DFT results

MnNiGe [F-43m], transition: Curie by PBE force theorem, Monte Carlo => T_C (magnetic force theorem) 749 K
TaMnNi2 [I-4m2], transition: Curie by PBE force theorem, Monte Carlo => T_C (magnetic force theorem) 612 K